Compound, Space group, Case, Functional, Remark, Result
AlTi₄N₃ MAX phase, -, single sulfur impurity atom, r2SCAN meta-GGA, it replaces N, heat of solution at saturation 2.52 eV; change of volume 10.9 Å³ per solute atom
BaNb₄O₆, No. 123, single chromium impurity atom, r2SCAN meta-GGA, it replaces Nb, heat of solution at saturation 0.77 eV; change of volume -5.9 Å³ per solute atom; solute moment 1.8 μB